First-principles data

At the r2SCAN level, erbium pyrogermanate (Er₂Ge₂O₇) shows an electron effective mass of 0.44 m_0.

According to r2SCAN, Sr2Ga2SiO7 (space group P21) has a refractive index n for polarisation along θ = 83° from z, φ = 0° from x of 1.720, a n (E ∥ b) of 1.730 and a refractive index n for polarisation along θ = 7° from z, φ = 180° from x of 1.730.

At the r2SCAN+rVV10 level, fcc Pd(111) deposited on α-GaGeTe(0001) (remark: this method failed a lab check: work of separation) shows a separation work of 1.42 J/m^2.

According to r2SCAN+rVV10, cubic RbF(100) deposited on orthorhombic CoAsS(010) has a separation work of 0.240 J/m^2, a minimum atom–atom distance between film and substrate of 3.44 Å and an interface dipole barrier of -0.309 eV.